Calculated properties

Q: What does r²SCAN give for BaSr2Mg3O6 in C2?
A: The conventional cell volume (24 atoms) is 379.9 Å³ and the volume per atom is 15.83 Å³.